Computed values

Crystal	Space group	Functional	Width of the energy range where the principal components of Re ε differ in sign [eV]	⟨ε_2^inter⟩ (800–2500 nm)
Sn2AuPt	P-3m1	r2SCAN	0.00	35
SnCu3La2	Fmmm	r2SCAN	0.00	39
Cu2PdRhSc4	R-3m	r2SCAN	0.00	20
Sn8GaAu2	C2/m	r2SCAN	0.00	86
Au3LaBa	Cmcm	r2SCAN	0.00	31
Sn3Au4MgSr2	P-4m2	r2SCAN	0.00	25
Au2Pd2Mo	P-3m1	r2SCAN	0.00	43
InCa2Si	Amm2	r2SCAN	0.51	7.0
Rh2Sc3	P4/mmm	r2SCAN	0.00	39
AlCuMg14	P-6m2	r2SCAN	0.00	83
AgTlKCl4	Cmcm	r2SCAN+rVV10	0.21	6.4
Pt2Pd3Sb	Cmmm	r2SCAN	0.00	47
La4SbAsS2	P2/m	r2SCAN+rVV10	0.00	4.6
La4Ga2N	I4/mmm	r2SCAN	0.01	29
ZnAu2Sr4	R-3m	r2SCAN	0.00	26
Rh2MgP	Pnma	r2SCAN	0.05	29
Zr5SiSb3	P63/mcm	r2SCAN	0.00	43
Ag5In	Amm2	r2SCAN	0.00	43